First-principles data

r²SCAN run on rhombohedral Hf5Al2C3 in R-3m, isolated P solute atom finished: solution energy of P on the C site = -1.36 eV, E_sol(P_C) at the solubility limit = 1.37 eV, volume change per P atom substituting for C = 9.7 Å3